DFT results

[r2SCAN+rVV10] germanium diselenide (Pmc21), spin polarisation off: formation enthalpy = -0.26 eV/atom; vs observed: GeSe2 (phase not stated): formation enthalpy -93.2 kJ/mol (single crystal, 298.15 K, mean of two discrepant calorimetric methods, uncertainty 12 kJ/mol, fluorine combustion)
[r2SCAN meta-GGA] HfTi4Mn (C2/m): imaginary part of the dielectric constant due to interband transitions at 0.5 eV = 72, imaginary part of the dielectric constant due to interband transitions at 0.75 eV = 46, imaginary part of the dielectric constant due to interband transitions at 1 eV = 38, imaginary part of the dielectric constant due to interband transitions at 1.25 eV = 37, imaginary part of the dielectric constant due to interband transitions at 1.5 eV = 30, imaginary part of the dielectric constant due to interband transitions at 2 eV = 28
[r2SCAN+rVV10 with HSE06 band edges] CuGaSe2(110) [I-42d] covered by CaTiO3(001) [Pnma]: valence band step from CuGaSe2 to CaTiO3 = -3.14 eV, conduction band step from CuGaSe2 to CaTiO3 = -0.579 eV
[r2SCAN meta-GGA] K2SrTi10O22 (Cm), (110) face: surface energy per unit area = 0.92 J/m2
[r2SCAN+rVV10] CrRhTe4 (P2/m): D(E_F) = 0.49 per eV per atom
[r2SCAN+rVV10] C2/m Ni3Sn4(20-1) on Cmcm CaSO4(100): minimum atom–atom distance between film and substrate = 2.26 Å, interfacial dipole shift = 0.40 eV
[r2SCAN meta-GGA] tantalum dioxide (Pbca), (010) face, O-terminated, with Ta beneath: surface energy per unit area = 1.82 J/m2
[r2SCAN meta-GGA] zircon-type erbium phosphate: avg. on-site spring constant k of Er = 267 N/m, avg. on-site spring constant k of P = 1017 N/m, avg. on-site spring constant k of O = 349 N/m
[r2SCAN meta-GGA] quartz (silica) (P3221), Mg replacing Si (Mg(Si)): (-/2-) charge transition level above the VBM = 2.46 eV
[r2SCAN meta-GGA] Sc2ZrAl2 (Cmcm): principal component of the electric field gradient at the zirconium site = -3.46 ×10²¹ V/m², asymmetry parameter of the electric field gradient at Zr = 0.13, magnitude of the Zr quadrupole coupling constant = 14.7 MHz, highest ν_NQR(Zr) = 4.41 MHz
[r2SCAN meta-GGA] Ti4Ir3 (P-1): formation enthalpy = -0.86 eV/atom
[DFT (PBEsol)] Ca2ZrO4 (Pbam): average electron effective mass = 0.91 m0
[DFT-LDA] AlInN2 (P3m1): average electron effective mass = 0.17 m0
[HSE06 hybrid DFT] monoclinic HfO2 (P21/c), vacancy of Hf next to interstitial Li (remark: the host may rearrange around v_Hf–Li_i(+2); a lower state of v_Hf–Li_i(+2) may be missing; the host may rearrange around v_Hf–Li_i(+1)): (2+/+) charge transition level above the VBM = 0.26 eV, (2+/+) charge transition level below the CBM = 5.43 eV
[HSE06 hybrid DFT] Rb3ClBr2 (P-3m1): calculated band gap E_g = 5.48 eV
[r2SCAN+U] FeInTeO6 (P42nm), evaluated at temperature T = 300 K: percentage ratio of third-order to harmonic forces under classical thermal sampling = 13, percent of heat-carrying phonon scattering due to four-phonon processes = 3, percentage contribution of tunneling to thermal conductivity = 3